DFT results

Formula	Space group	Case	Method	Remark	Result
AlAs0.6875Sb0.3125/InP on InP(001)	-	-	HSE06 with spin–orbit coupling	-	conduction band offset ΔEc (positive if lower in the first layer) -0.499 eV; valence band offset ΔEv (positive if lower in the second layer) 0.361 eV; calculated bandgap of the first layer 1.523 eV; calculated bandgap of the second layer 1.384 eV
hexagonal zirconium tungsten molybdenum sulfide ZrWMo₂S₈	P-6m2	-	MS-B86bl	-	calculated bandgap energy 0.00 eV
KVO2(SeO4)·3H2O	P21	-	DFT (r2SCAN)	-	average Bader charge of K 0.91 e; average Bader charge of V 2.30 e; average Bader charge of H 0.63 e; average Bader charge of Se 2.98 e; average Bader charge of O -1.11 e
BAs (001) covered by MgIn	-	-	r2SCAN with HSE06 band edges	this method failed its lab check	n-type Schottky barrier height 1.40 eV; p-type Schottky barrier height 0.36 eV
K3NpTi2Se6	C2/m	-	r2SCAN+rVV10	-	E_hull 28 meV/atom; cohesive energy 4.35 eV atom⁻¹; calculated density 4.90 g/cm3; ΔEf with SOC -1.515 eV atom⁻¹
V4GePN2	P-6m2	-	PET-OMat-S (machine-learned potential)	-	minimum optical phonon frequency ω_min at the Γ point (imaginary modes negative) 113.4 cm-1
tetragonal copper titanium sulfide Cu₄TiS₄	I-42m	-	DFT (r2SCAN)	-	bulk modulus 84 GPa
hexagonal BaAgP (0001) on top of antifluorite Li₂O (111)	-	-	r2SCAN+rVV10 with HSE06 band edges	-	valence band offset ΔEv (positive if lower in the substrate) 3.45 eV; conduction band offset ΔEc (positive if lower in the substrate) -2.48 eV
trigonal cesium silver rhodium chloride Cs₂AgRhCl₆	P-3m1	(10-10) biaxial strain, ε = +1%	DFT (PBEsol)	-	mean atomic volume 29.1 A^3/atom
CaV3O5	P21/m	-	r2SCAN+U	-	average Bader charge of Ca 1.56 e; average Bader charge of V 1.78 e; average Bader charge of O -1.38 e
K2Po5	C2/m	-	r2SCAN+rVV10	-	average Bader charge of K 0.80 e; average Bader charge of Po -0.32 e
τ-manganese aluminum	P4/mmm	(0 0 1) surface plane, outermost layer Al, subsurface Mn and, on the other side, outermost layer Mn, subsurface Al	DFT (r2SCAN)	-	mean E_surf 2.01 J m-2; directionally averaged mean tensile surface stress f 0.1 N/m